Computed values

compound, symmetry, theory, remark, result
tetragonal NbAs (001) on rhombohedral B (01-12), -, r²SCAN+rVV10 with HSE06 band edges, this method failed a lab check: a barrier's change between two metals on one substrate, n-type Schottky barrier height 1.17 eV; p-type Schottky barrier height 0.88 eV
monoclinic In2AlGaSe4, Cm, DFT (PBEsol), -, calculated E_gap 0.36 eV